Computed values

[HSE06 hybrid DFT] scheelite-type ScVO4 (space group I41/a): volume of the conventional unit cell = 249.1 Å³, number of formula units Z = 4
[r2SCAN meta-GGA] K2CdGeSe4 (space group No. 121): volume of the conventional unit cell = 444.5 Å³, number of atoms in the cell = 16, volume per atom = 27.78 Å³
[PET-OMat-S (machine-learned potential)] CrMnSe2 (space group P-3m1) (remark: not the ground state): conventional cell volume = 75.46 Å³, number of formula units Z = 1
[DFT-LDA] Rb2ZrI6 (space group Fm-3m): cell volume V (Z = 4) = 1349 Å³
[r2SCAN meta-GGA] LaAu3In4 (space group No. 123): cell volume V = 190.7 Å³, number of formula units Z = 1
[r2SCAN+rVV10] AgHgSBr (space group No. 144): volume of the unit cell = 306.7 Å³, number of atoms in the cell = 12, volume per atom = 25.56 Å³
[r2SCAN+rVV10] C4H16Cl4CuN6 (space group No. 15): volume of the unit cell = 1295 Å³, number of formula units Z = 4, volume per atom = 10.44 Å³
[r2SCAN+rVV10] PtSnI6 (space group No. 146): unit cell volume (hexagonal axes) = 905.8 Å³, number of formula units Z = 3, volume per atom = 37.74 Å³
[GGA-PBE] SbP4TaO10 (space group No. 7): unit-cell volume = 492.5 Å³, number of atoms in the cell = 32
[r2SCAN meta-GGA] CrWN2 (space group No. 164): volume of the unit cell (Z = 1) = 36.40 Å³, volume per atom = 9.100 Å³
[r2SCAN meta-GGA] Ho5Ir2 (space group No. 15): volume of the conventional unit cell = 711.2 Å³, number of atoms in the cell = 28
[HSEsol] rhombohedral NiF3 (space group No. 167): unit-cell volume (hexagonal axes) = 258.3 Å³, number of formula units Z = 6
[r2SCAN meta-GGA] RbLaAs (space group No. 44): cell volume V (Z = 4) = 405.6 Å³
[GGA-PBE] Mo2Ga5 (space group P4/mbm): volume of the unit cell = 228.3 Å³, number of formula units Z = 2
[rVV10] HfTiS2Se2 (space group No. 10): unit cell volume = 136.5 Å³, number of formula units Z = 1, volume per atom = 22.76 Å³
[OFR2] B20 CoSi (space group No. 198): volume of the conventional unit cell (8 atoms) = 84.24 Å³
[HSE06 hybrid DFT] Cu2AlBS4 (space group No. 82): volume of the unit cell = 261.8 Å³, number of atoms in the cell = 16, volume per atom = 16.36 Å³
[DFT-LDA] hexagonal Pd2Si: conventional cell volume (9 atoms) = 122.0 Å³
[SevenNet-l3i5 (machine-learned potential)] CsTiI2Cl (space group No. 123): cell volume V (5 atoms) = 178.8 Å³, volume per atom = 35.75 Å³
[r2SCAN meta-GGA] LaYCo2 (space group No. 38): unit-cell volume = 176.9 Å³, number of formula units Z = 2
[r2SCAN meta-GGA] Pb2YAgSe4 (space group No. 65): volume of the unit cell = 433.1 Å³, number of atoms in the cell = 16
[r2SCAN meta-GGA] MgZnGa4O8 (space group No. 38): volume of the unit cell = 265.0 Å³, number of atoms in the cell = 28, volume per atom = 9.463 Å³
[r2SCAN meta-GGA] A-site-ordered perovskite CaCu3Ti4O12: unit-cell volume = 403.2 Å³, number of formula units Z = 2
[r2SCAN meta-GGA] CaNiCu (space group No. 8): unit cell volume = 203.9 Å³, number of formula units Z = 4